| Formula | Symmetry | System | Functional | Result |
|---|---|---|---|---|
| Ba2HfO4 | I4/mmm | (001) surface, 20.3 Å film | GGA-PBEsol | valence band maximum below the vacuum level 3.70 eV |
| Pd1 S1 Si1 | Pca2$_1$ | - | r2SCAN+rVV10 | crystallographic density D$_x$ 5.66 g/cm3; decomposition energy (negative if stable) 140 meV per atom; crystal binding energy relative to isolated atoms 4.70 eV atom⁻¹ |